Calculated properties

Co2(SeO3)F2 (space group Pnma, #62) / r2SCAN+U and HSE06 / highest polar longitudinal frequency: 816 cm-1
Ba2LaFeO6 (space group Fm-3m) / r2SCAN+U and HSE06 / highest polar longitudinal frequency: 663 cm-1